Calculated properties

Cl₅CuMnRb in C2/c was studied in r2SCAN+U+rVV10, where its Rb 4p electron count per atom (filled states) equals 6.0, its occupied Rb 4p band center relative to the valence band maximum equals -9.27 eV, its Cu 3d electron count per atom (filled states) equals 9.4, its occupied Cu 3d band center relative to the valence band maximum equals -2.30 eV, its Mn 3d electron count per atom (filled states) equals 5.2 and its occupied Mn 3d band center relative to the valence band maximum equals -3.36 eV.
Within r2SCAN+rVV10 with HSE06 band edges, a P-31m PbSb₂O₆ (10-11)/P3₂21 SiO₂ (10-10) stack is found to have a valence band discontinuity ΔE_v (positive if higher in PbSb₂O₆) of 1.41 eV and a conduction band discontinuity ΔE_c (positive if higher in PbSb₂O₆) of -3.24 eV.
Within r²SCAN, InS₄ScZn in Imma is found to have a conduction-band effective mass along b of 0.38 m_0, an electron mass parallel to the c-axis of 0.62 m_0 and an electron effective mass m_e* along the a direction of 0.71 m_0.
Ag₂S₄SrTi in I222 was studied in r²SCAN, where its upper limit of the phonon spectrum equals 440 cm^-1, its highest zone-centre LO frequency equals 440 cm^-1, its mean vibrational frequency equals 170 cm^-1, its Debye temperature θ_D from the average phonon frequency equals 326 K, its width of the widest forbidden frequency range between phonon bands equals 78 cm^-1 and its zero-point vibrational energy (ZPVE) equals 31.6 meV atom⁻¹.